DFT results

NaCl-type RbBr by PBEsol => unit cell volume (8 atoms) 323.3 Å³, volume per atom 40.41 Å³